Computed values

formula	symmetry	case	method	remark	surface energy σ [J m-2]	expt.
hcp Fe	P63/mmc	(10-12) surface	r2SCAN meta-GGA	perhaps lowered by a distortion	1.63	Fe (bcc, Im-3m): mean surface energy 2.1 J/m²
Mg2Zn2InNS4	Pca21	(010) surface	r2SCAN meta-GGA	-	0.50	-
Sc4MgPd5	P4/mmm, no. 123	(110) surface plane, terminated by Sc4MgPd5 over Sc4MgPd5	r2SCAN meta-GGA	-	1.26	-
TiV4W	F-43m, no. 216	(331) surface plane	r2SCAN meta-GGA	-	2.85	-
ordered Hf0.25Ti0.75O2	P-1, no. 2	(010) surface plane	r2SCAN meta-GGA	-	0.95	-
NbRuB2	Pmc21, no. 26	(021) surface plane	DFT (PBEsol)	-	2.80	-
Nb4FeOs3Sb4	P-43m, no. 215	(110) surface plane, treated as non-magnetic	r2SCAN meta-GGA	-	2.28	-
NaCo2S4	Pm, no. 6	(100) surface plane, treated as non-magnetic	r2SCAN meta-GGA	-	0.51	-
La3Pt2NiZnSn2	Amm2, no. 38	(010) surface plane, 6.5 Å thick	r2SCAN meta-GGA	-	1.02	-
Rb2NaMnH6	P-3m1, no. 164	(11-20) surface plane, 11.9 Å thick	r2SCAN meta-GGA	-	0.28	-
Ca3GeN3	R-3, no. 148	(01-12) surface plane	r2SCAN meta-GGA	-	1.02	-
In5GaSb6	C2, no. 5	(100) surface plane, 6.8 Å thick	r2SCAN meta-GGA	-	0.48	-
ordered Sc0.5Al0.5N	P4/nmm, no. 129	(001) surface plane, 8.4 Å thick	optB88-vdW	doubtful: it includes the strain energy of another functional's geometry	1.22	-
YRu2	P63/mmc, no. 194	(10-10) surface plane	r²SCAN+rVV10	-	2.24	-
Y12Co5Bi	Immm, no. 71	(110) surface plane	r2SCAN meta-GGA	-	1.03	-
SrCdBi2	I4/mmm, no. 139	(105) surface plane	r²SCAN+rVV10	-	0.60	-
In4Sn3Ta3S20	P1, no. 1	(101) surface plane	r2SCAN meta-GGA	-	0.12	-
ZrNbFe2Co2AlSn	P-4m2, no. 115	(102) surface plane	r²SCAN+rVV10	-	2.42	-
V3O4	P2/c, no. 13	(100) surface plane	r2SCAN meta-GGA	may be polar	1.55	-
Mg2NiW2TeO12	P2/c, no. 13	(010) surface plane	r2SCAN meta-GGA	-	0.82	-
Hf5NbFe4	P4/mmm	(101) surface, 12.2 Å film	DFT (PBEsol)	-	2.84	-
PbIn8O8	Fm-3m	(111) surface	DFT (PBEsol)	-	0.47	-
TiVW2	Immm, no. 71	(114) surface plane	r2SCAN meta-GGA	-	3.03	-
CoGa7Si8O28	P1, no. 1	(010) surface plane	r2SCAN meta-GGA	may be polar	1.26	-